DFT results

formula & space group & functional & result \\
\hline
ZrAlGa2 & P4/mmm & r²SCAN+SOC & cell volume V (4 atoms) 67.95 Å³ \\
ZrMoCSi & R3m & SevenNet-l3i5 (machine-learned potential) & unit cell volume (hexagonal axes, Z = 3) 173.5 Å³ \\
TaNbW2 & Fm-3m & mBEEF & unit cell volume 259.9 Å³; number of atoms in the cell 16 \\
Ba2AuP & R-3m & WC & unit cell volume (hexagonal axes) 422.3 Å³; number of atoms in the cell 12 \\
Yb$_{2}$NpO$_{6}$ & P4$_{2}$/mnm & r2SCAN & unit cell volume (Z = 2) 254.3 Å³; volume per atom 14.13 Å³ \\
CsMnSb & P4/nmm & r²SCAN+rVV10 & unit cell volume (Z = 2) 199.1 Å³ \\
monoclinic BaBiO$_{3}$ & C2/m & HSE06 & cell volume V 328.7 Å³; number of formula units Z 4; volume per atom 16.43 Å³ \\
GdHfAl$_{6}$ & I4mm & r2SCAN & cell volume V (Z = 2) 292.2 Å³ \\
Sc$_{3}$RhAl$_{3}$Sn$_{2}$ & P-62m & PET-OMat-S (machine-learned potential) & unit cell volume 178.3 Å³; number of formula units Z 1 \\
TaMo₂ReS₈ & No. 156 & PBE+D3(BJ) & unit cell volume (12 atoms) 210.6 Å³ \\
RbCuTe$_{3}$ & C2/c & r2SCAN & unit-cell volume 660.2 Å³; number of atoms in the cell 20 \\
GaNbO$_{4}$ & F-43m & r2SCAN & conventional cell volume (24 atoms) 601.9 Å³; volume per atom 25.08 Å³ \\
CsBa$_{2}$Au$_{2}$Bi & P-3m1 & r²SCAN+rVV10 & unit-cell volume (Z = 1) 210.4 Å³ \\
WMoO$_{6}$ & P4mm & PET-MAD-S 1.6 (machine-learned potential) & volume of the conventional unit cell 112.5 Å³; number of formula units Z 1; volume per atom 14.06 Å³ \\
Cu$_{3}$Se$_{2}$Te & P3m1 & PET-OMAD-S (machine-learned potential) & cell volume 244.1 Å³; number of formula units Z 2 \\
NaLaVO$_{4}$ & I4mm & r²SCAN+U & volume of the conventional unit cell 177.4 Å³; number of formula units Z 2 \\